| Crystal | Symmetry | System | Theory | Electronic heat capacity coefficient γ [mJ/(mol K²)] |
|---|---|---|---|---|
| cubic VMn₂Al | No. 225 | - | PBEsol+DMFT | 38.100 |
| Fe2TlS2 | I4/mmm | (100) surface, 5.4 Å film | PBEsol+DMFT | 57.40 |
| tetragonal WRh | No. 129 | - | PBEsol+DMFT | 4.850 |
| tetragonal MgRu₂B₂ | No. 127 | - | PBEsol+DMFT | 6.910 |
| rhombohedral Fe₃CoS₆ | No. 148 | - | PBEsol+DMFT | 55.09 |
| orthorhombic Cr₂FeAl | No. 47 | +2.4% biaxial strain in the (001) plane, other dimensions held | PBEsol+DMFT | 21.564 |
| tetragonal Ta₃Ru | No. 123 | - | PBEsol+DMFT | 3.880 |
| hexagonal Ti₆Al₂P | No. 189 | - | PBEsol+DMFT | 17.793 |
| orthorhombic Co₂Ir₃Al₄ | No. 47 | - | PBEsol+DMFT | 128.07 |
| cubic Pd₇Ga | No. 225 | - | PBEsol+DMFT | 27.624 |
| rhombohedral Rh₂CoPtAl₄ | No. 166 | +2% biaxial strain in the (0001) plane | PBEsol+DMFT | 31.976 |
| CoCu2Al4 | R-3m | - | PBEsol+DMFT | 12.642 |